Calculated properties

compound	space group	theory	total magnetic moment [μB per formula unit]
tetragonal FeS16	P-4	PBE	0.00